crystal  system  functional  emission width at 300 K (electron capture at charge +4) [eV]
β-tellurium(VI) oxide  point defect Va<sub>Te</sub>  r2SCAN with HSE06 band edges  0.51